Simulation summary

[r2SCAN] CaGaInMg (space group #216): cell volume per atom = 23.2 Å³/atom
[r2SCAN+rVV10] Cl₈H₂KTa (space group #2): electron effective mass = 5.20 m0
[r2SCAN+D3(BJ)] AsP₃ (space group #8), freestanding sheet, 1L: cleaving energy = 0.29 J m⁻²
[r2SCAN+rVV10] AuI₅Rb₆ (space group #12): formation energy = -1.45 eV per atom
[r2SCAN+rVV10 shifted to the HSE06 gap] La₄N₂STe₂ (space group #12): computed energy difference ΔE (absorption onset minus band gap) = 0.40 eV, threshold energy for direct absorption of 10 per micrometer = 2.99 eV, absorption coefficient at 589 nm from direct transitions = 5.7 per μm, theoretical maximum power conversion efficiency of a 0.5 μm thick solar cell from direct absorption = 22.4 %
[r2SCAN] chalcopyrite As₂CdGe, under uniaxial strain of +3% in the [110] direction: strain energy per atom = 5.194 meV atom⁻¹, uniaxial stress (tension positive) = 2.156 GPa
[r2SCAN] Pt7ZnGe2 (space group I4/mmm): real permittivity ε′ at 633 nm = -4.2, imaginary part of the relative permittivity at 633 nm = 25
[r2SCAN] Mn₂S₄Sn (space group #65): per-atom electron population of the occupied Mn(3d) states = 5.3, occupied Mn 3d band centre relative to the VBM = -2.69 eV, per-atom electron population of the occupied Sn(5s) states = 1.2, occupied Sn 5s band centre relative to the VBM = -8.49 eV, per-atom electron population of the occupied Sn(5p) states = 2.0, per-atom electron population of the occupied S(3p) states = 4.9
[r2SCAN] Co₂FeIr₉ (space group #123): total DOS at the Fermi energy calculated with SOC = 0.84 per eV per atom, atomisation energy per atom including spin-orbit effects = 5.96 eV per atom
[PBEsol] SrNi2Ga5 (space group Immm): elastic-constant Debye temperature T_D = 349.3 K
[HSE06] Cu3(TeO3)Cl3 (space group P-1): maximum absolute site-projected moment within Cu spheres = 0.73 μ_B
[r2SCAN+rVV10] AgInMgSe₃ (space group #8), T/K = 300: a-axis lattice thermal conductivity = 0.93 W/m·K, lattice thermal conductivity along the b axis = 1.5 W/m·K, lattice thermal conductivity along [001] = 0.91 W/m·K